Crystal; Symmetry; Method; Result
Al3Mn4Si5; #5; r2SCAN; "unit cell volume 286.3 Å³; number of formula units Z 2"
Co5Ni7; P4/mmm; r2SCAN; unit cell volume (Z = 1) 127.3 Å³
Co2Fe2Ge; #166; r2SCAN; unit cell volume (hexagonal axes, 15 atoms) 174.5 Å³
stannite-type CuInS4Zn2; -; HSE06; "unit cell volume 331.7 Å³; number of atoms in the cell 16"
Mo2Pt2Ta3Ti; #107; r2SCAN; unit cell volume (16 atoms) 262.6 Å³
Se2Te; #5; r2SCAN+D3(BJ); unit cell volume (6 atoms) 174.1 Å³
NiAsTe; Pmn21; TM; "unit cell volume 112.6 Å³; number of formula units Z 2; volume per atom 18.77 Å³"
SeSn6Te; #25; LDA; unit cell volume (16 atoms) 436.6 Å³
H6PtRb2; #164; r2SCAN; "unit cell volume 143.6 Å³; number of formula units Z 1"
Cl6Cs2GeSn; #225; r2SCAN+rVV10; "unit cell volume 1240 Å³; number of formula units Z 4; volume per atom 31.01 Å³"
CaGaLaSn; #38; PBEsol; "unit cell volume 227.0 Å³; number of atoms in the cell 8"
SrPd2Ge4; C2/m; r2SCAN; unit cell volume (14 atoms) 286.0 Å³
PbSn5Te6; #12; r2SCAN; unit cell volume (24 atoms) 786.8 Å³
Ac2I2Sn; #166; rev-vdW-DF2; unit cell volume (hexagonal axes, Z = 3) 652.6 Å³
IrO4Rh; #14; r2SCAN; "unit cell volume (12 atoms) 125.9 Å³; volume per atom 10.49 Å³"
NiPd4Rh; #38; vdW-DF2; "unit cell volume 193.4 Å³; number of atoms in the cell 12"
FePd14Pt; #38; r2SCAN; "unit cell volume (32 atoms) 475.7 Å³; volume per atom 14.86 Å³"
Ba2Pt; #166; PBE; "unit cell volume (hexagonal axes) 412.0 Å³; number of formula units Z 3; volume per atom 45.78 Å³"
NaO8Pa2Ta; #121; r2SCAN+rVV10; unit cell volume (24 atoms) 297.8 Å³
AgOPr; #129; HSE06; "unit cell volume 123.7 Å³; number of atoms in the cell 6"
FrNaH2; P4/nmm; r2SCAN; unit cell volume (Z = 2) 187.4 Å³
Ba3O7Pd2; #139; r2SCAN; unit cell volume (24 atoms) 351.4 Å³
Br6Cu2K2Pd; #12; r2SCAN+rVV10; "unit cell volume (22 atoms) 600.8 Å³; volume per atom 27.31 Å³"
Ag2CdS4Si; #121; r2SCAN; unit cell volume (Z = 2) 356.0 Å³
Al4N2PSb; #38; r2SCAN; "unit cell volume (Z = 2) 255.6 Å³; volume per atom 15.97 Å³"
S5Se3; #8; rev-vdW-DF2; unit cell volume (16 atoms) 354.1 Å³
CoGe4Pt2; #12; PBEsol; unit cell volume (Z = 2) 219.9 Å³
Cd3Mg2S4Se; #160; r2SCAN; "unit cell volume (hexagonal axes) 748.6 Å³; number of formula units Z 3"
IrNiRu2; #187; LDA; "unit cell volume 50.69 Å³; number of atoms in the cell 4"
F6LiMnV; #102; r2SCAN; "unit cell volume (Z = 2) 206.3 Å³; volume per atom 11.46 Å³"
BrCs2INa2O; #107; PBEsol; unit cell volume (Z = 2) 446.5 Å³
GaS4Ta4Te4; #216; r2SCAN+SOC; "unit cell volume 1294 Å³; number of atoms in the cell 52; volume per atom 24.89 Å³"